DFT results

Task: estimate the PBEsol+DMFT result for NbHf2Se2Te4 (P3m1, no. 156) ((0001) biaxial strain, ε = +3%).
Answer: Sommerfeld coefficient 11.934 mJ/(mol K²)

Task: estimate the PBEsol, harmonic result for orthorhombic perovskite VCaO3 (element: O).
Answer: upper bound over lower bound of the lowest phononic bandgap from DFT-PBEsol (taken as 1 without a gap) 1, zero-point vibrational energy calculated with PBEsol 65.6 meV per atom, phonon entropy at 298 K calculated with the PBEsol functional 89.5 J/(mol K), average O vibrational frequency (PBEsol) 423 1/cm, oxygen mean force constant ⟨F⟩ calculated with PBEsol 191 N/m and PBEsol rms displacement of O along one axis at 0 K 0.0548 Å

Task: estimate the r2SCAN+rVV10 result for Th5GaSe4 (I4/m, no. 87).
Answer: ΔE_hull 5 meV per atom, cohesion energy 6.09 eV/atom, DOS at the Fermi level 0.59 per eV per atom, bare electronic specific heat coefficient γ 13.9 mJ/(mol K²), crystal density 9.66 g/cm³ and energy of formation including the spin-orbit interaction -1.524 eV/atom

Q: What does DFT-r2SCAN give for stannite SnMnCu2Se4?
A: The lattice vibrational entropy at 50 K is 48.0 J/(mol K), the lattice vibrational entropy at 100 K is 123.2 J/(mol K), the lattice vibrational entropy at 200 K is 236.8 J/(mol K), the lattice vibrational entropy at 298 K is 311.2 J/(mol K), the lattice vibrational entropy at 600 K is 447.2 J/(mol K) and the lattice vibrational entropy at 1000 K is 548.8 J/(mol K).

Task: estimate the PBEsol+DMFT result for VTaHf (P3m1, no. 156).
Answer: Sommerfeld coefficient 16.734 mJ/(mol K²)

Q: What does DFT-r2SCAN give for Ni4TiZrHfAs4 (Pm, no. 6)?
A: The ΔE_hull is 14 meV per atom, the cohesion energy is 5.06 eV/atom, the DOS at the Fermi level is 0.18 per eV per atom, the bare electronic specific heat coefficient γ is 4.6 mJ/(mol K²), the crystal density is 8.35 g/cm³ and the energy of formation including the spin-orbit interaction is -0.805 eV/atom.

Q: What does DFT-r2SCAN give for Ca4Pd3Ag (Pmm2)?
A: The ΔE_hull is 6 meV per atom, the cohesion energy is 3.53 eV/atom, the DOS at the Fermi level is 0.34 per eV per atom, the bare electronic specific heat coefficient γ is 6.32 mJ/(mol K²) and the crystal density is 5.07 g/cm³.

Task: estimate the DFT-r2SCAN result for Na3Ce2CdS6 (C2/m).
Answer: ΔE_hull 12 meV per atom, cohesion energy 4.22 eV/atom, DOS at the Fermi level 0.89 per eV per atom, bare electronic specific heat coefficient γ 25.1 mJ/(mol K²) and crystal density 3.89 g/cm³

Task: estimate the DFT-r2SCAN result for Al2Au5Y (Immm, no. 71).
Answer: ΔE_hull 101 meV per atom, cohesion energy 4.07 eV/atom, DOS at the Fermi level 0.32 per eV per atom, bare electronic specific heat coefficient γ 6.00 mJ/(mol K²), crystal density 12.25 g/cm³ and energy of formation including the spin-orbit interaction -0.536 eV/atom

Q: What does DFT-r2SCAN give for BaY2MgO5 (Immm)?
A: The lattice vibrational entropy at 50 K is 14.4 J/(mol K), the lattice vibrational entropy at 100 K is 53.1 J/(mol K), the lattice vibrational entropy at 200 K is 135.0 J/(mol K), the lattice vibrational entropy at 298 K is 202.5 J/(mol K), the lattice vibrational entropy at 600 K is 342.9 J/(mol K) and the lattice vibrational entropy at 1000 K is 453.6 J/(mol K).

Q: What does r2SCAN, harmonic, at constant volume give for Fe8Mn (R-3, no. 148)?
A: The harmonic heat capacity C_V at 298 K (r2SCAN) is 207.0 J/(mol K).

Q: What does DFT-r2SCAN give for V2Sr2O7 (C2/m, no. 12)?
A: The heat capacity at 50 K and constant volume is 50 J/(mol K), the heat capacity at 100 K and constant volume is 108 J/(mol K), the heat capacity at 200 K and constant volume is 174 J/(mol K), the heat capacity at 298 K and constant volume is 208 J/(mol K), the heat capacity at 600 K and constant volume is 251 J/(mol K) and the heat capacity at 1000 K and constant volume is 265 J/(mol K).

Task: estimate the DFT-r2SCAN result for V5Ru6Sb (C2/m).
Answer: ΔE_hull 42 meV per atom, cohesion energy 5.58 eV/atom, DOS at the Fermi level 0.44 per eV per atom, bare electronic specific heat coefficient γ 12.5 mJ/(mol K²), crystal density 9.74 g/cm³ and energy of formation including the spin-orbit interaction -0.273 eV/atom

Task: estimate the DFT-r2SCAN result for Pt3Sr (R-3m, no. 166).
Answer: ΔE_hull 0.0 meV per atom, cohesion energy 5.49 eV/atom, DOS at the Fermi level 0.54 per eV per atom, bare electronic specific heat coefficient γ 5.08 mJ/(mol K²), crystal density 14.49 g/cm³ and energy of formation including the spin-orbit interaction -0.749 eV/atom

Q: What does DFT-r2SCAN give for Au2ScY (P4/mmm, no. 123)?
A: The ΔE_hull is 28 meV per atom, the cohesion energy is 4.63 eV/atom, the DOS at the Fermi level is 0.60 per eV per atom, the bare electronic specific heat coefficient γ is 5.64 mJ/(mol K²), the crystal density is 10.37 g/cm³ and the energy of formation including the spin-orbit interaction is -0.915 eV/atom.

Q: What does DFT-r2SCAN give for Ni9PdSb2 (P4/mmm)?
A: The ΔE_hull is 86 meV per atom, the cohesion energy is 4.29 eV/atom, the DOS at the Fermi level is 0.79 per eV per atom, the bare electronic specific heat coefficient γ is 22.2 mJ/(mol K²), the crystal density is 9.88 g/cm³ and the energy of formation including the spin-orbit interaction is -0.032 eV/atom.

Q: What does DFT-r2SCAN give for C40 NbSi2?
A: The ΔE_hull is 0.0 meV per atom, the cohesion energy is 5.79 eV/atom, the DOS at the Fermi level is 0.34 per eV per atom, the bare electronic specific heat coefficient γ is 2.40 mJ/(mol K²) and the crystal density is 5.67 g/cm³.
Experimentally, it has a Sommerfeld coefficient of 3.45 mJ/(mol K²) (low-temperature specific heat) and a density of 5.69 g/cm³.

Q: What does DFT-r2SCAN give for FeCr5Nb6 (Immm, no. 71)?
A: The ΔE_hull is 154 meV per atom, the cohesion energy is 4.91 eV/atom, the DOS at the Fermi level is 0.73 per eV per atom, the bare electronic specific heat coefficient γ is 20.8 mJ/(mol K²) and the crystal density is 8.19 g/cm³.

Q: What does PBEsol+DMFT give for WV2HfN4 (Pmm2, no. 25)?
A: The Sommerfeld coefficient is 11.768 mJ/(mol K²).

Q: What does PBEsol+DMFT give for NbIr4Al (F-43m)?
A: The Sommerfeld coefficient is 9.528 mJ/(mol K²).

Q: What does DFT-r2SCAN give for ordered NiGe0.5Si0.5 (P21/m, no. 11)?
A: The lattice vibrational entropy at 50 K is 2.8 J/(mol K), the lattice vibrational entropy at 100 K is 13.4 J/(mol K), the lattice vibrational entropy at 200 K is 36.0 J/(mol K), the lattice vibrational entropy at 298 K is 53.0 J/(mol K), the lattice vibrational entropy at 600 K is 86.0 J/(mol K) and the lattice vibrational entropy at 1000 K is 111.0 J/(mol K).

Q: What does PET-OMat, harmonic, at constant volume, on a structure that the potential relaxed and DFT didn't give for NiW2O6 (P42/mnm)?
A: The MLIP harmonic C_V(298 K) is 169.2 J/(mol K).

Task: estimate the r2SCAN+rVV10 result for CrPt2Se6 (C2/m, no. 12).
Answer: ΔE_hull 39 meV per atom, cohesion energy 4.07 eV/atom, DOS at the Fermi level 0.40 per eV per atom, bare electronic specific heat coefficient γ 8.46 mJ/(mol K²), crystal density 7.79 g/cm³ and energy of formation including the spin-orbit interaction -0.488 eV/atom

Task: estimate the PBEsol+DMFT result for Heusler AlFe2Ti(110) (thickness t = 6.1 Å).
Answer: Sommerfeld coefficient 28.416 mJ/(mol K²)

Task: estimate the DFT-r2SCAN result for Al2Sr2GeO7 (P21, no. 4).
Answer: heat capacity at 50 K and constant volume 36 J/(mol K), heat capacity at 100 K and constant volume 95 J/(mol K), heat capacity at 200 K and constant volume 172 J/(mol K), heat capacity at 298 K and constant volume 217 J/(mol K), heat capacity at 600 K and constant volume 271 J/(mol K) and heat capacity at 1000 K and constant volume 288 J/(mol K)

Task: estimate the DFT-r2SCAN result for NiGe2 (Cmce, no. 64).
Answer: heat capacity at 50 K and constant volume 20.7 J/(mol K), heat capacity at 100 K and constant volume 48.9 J/(mol K), heat capacity at 200 K and constant volume 66.6 J/(mol K), heat capacity at 298 K and constant volume 70.8 J/(mol K), heat capacity at 600 K and constant volume 73.8 J/(mol K) and heat capacity at 1000 K and constant volume 74.4 J/(mol K)

Task: estimate the PBEsol+DMFT result for InRh2Ba (R-3m, no. 166).
Answer: Sommerfeld coefficient 10.612 mJ/(mol K²)

Task: estimate the DFT-r2SCAN result for Ti4C3N (Pm-3m, no. 221).
Answer: lattice vibrational entropy at 50 K 1.6 J/(mol K), lattice vibrational entropy at 100 K 12.8 J/(mol K), lattice vibrational entropy at 200 K 56.0 J/(mol K), lattice vibrational entropy at 298 K 103.2 J/(mol K), lattice vibrational entropy at 600 K 216.8 J/(mol K) and lattice vibrational entropy at 1000 K 312.8 J/(mol K)

Q: What does DFT-r2SCAN give for V2GeN (P63/mmc, no. 194)?
A: The ΔE_hull is 48 meV per atom, the cohesion energy is 5.31 eV/atom, the DOS at the Fermi level is 0.42 per eV per atom, the bare electronic specific heat coefficient γ is 3.96 mJ/(mol K²) and the crystal density is 6.58 g/cm³.

Task: estimate the r2SCAN+U+rVV10 result for NaCaMnBr6 (P312).
Answer: ΔE_hull 80 meV per atom, DOS at the Fermi level 0.74 per eV per atom, bare electronic specific heat coefficient γ 15.75 mJ/(mol K²) and crystal density 3.74 g/cm³

Q: What does PBEsol+DMFT give for NiHfP(010) (Pnma, no. 62) (thickness t = 3.7 Å)?
A: The Sommerfeld coefficient is 3.384 mJ/(mol K²).

Task: estimate the DFT-r2SCAN result for Fe5B2 (Cmmm, no. 65).
Answer: heat capacity at 50 K and constant volume 11.2 J/(mol K), heat capacity at 100 K and constant volume 54.6 J/(mol K), heat capacity at 200 K and constant volume 111.3 J/(mol K), heat capacity at 298 K and constant volume 137.2 J/(mol K), heat capacity at 600 K and constant volume 163.1 J/(mol K) and heat capacity at 1000 K and constant volume 170.1 J/(mol K)